Computed values

According to PET-OMat-S (machine-learned potential), TiWAl6 [P4/mmm, no. 123] has a unit cell volume (Z = 1) of 123.4 Å³ and a volume per atom of 15.43 Å³.